Crystal, Space group, System, Theory, Result
Ti4SiC2, P63/mmc, (0001) facet, r²SCAN, E_vac − EF 4.69 eV
Ca2CrAl3, P63/mmc, -, r²SCAN, Ca 3d partial density of states at the Fermi level per eV per Ca atom 0.32; Cr 3d partial density of states at the Fermi level per eV per Cr atom 0.41; Al 3p partial density of states at the Fermi level per eV per Al atom 0.39
CaAgZnSi2, I-4m2, -, PET-OMat-S (machine-learned potential), volume 18.8 Å³/atom
Pb2V3O9, Cc, -, r2SCAN+U, average net Bader charge per Pb atom 1.53 e; average net Bader charge per V atom 2.25 e; average net Bader charge per O atom -1.09 e
Ni5InP, P4/mmm, -, PBEsol, density of states within about 0.4 eV of the Fermi energy 0.420 states/eV per atom
PbSe2, Pa-3, "N on the Se site, optimal growth conditions for forming the defect", r2SCAN+rVV10 with HSE06 band edges, ΔHf (EF = E_VBM + Eg/2) 1.60 eV
Y2Zr3Ni4, P21/c, -, r²SCAN, average net Bader charge per Y atom 1.55 e; average net Bader charge per Zr atom 1.20 e; average net Bader charge per Ni atom -1.68 e
C2H10Br2N4OS2, P2/c, -, r2SCAN+rVV10, m*_DOS (electrons) 3.8 m_e; Nc at 300 K 1.8e+20 per cm³; gap to the next-higher conduction band 0.00 eV; effective hole mass 5.1 m_e; mdh* 4.9 m_e; hole effective density of states (Nv) at 300 K 2.7e+20 per cm³